DFT results

[r²SCAN] Sc₅NiGa₂ (space group Pbam): absorption cross section per particle volume (C_abs/V) for a small sphere immersed in water, 400 to 700 nm = 18 μm²/μm³, absorption cross section per particle volume (C_abs/V) for a small sphere immersed in water, 700 to 1350 nm = 6.0 μm²/μm³
[BLYP] cubic Laves phase YAl₂: bulk modulus B0 = 71 GPa [experimental value: bulk modulus 80 GPa]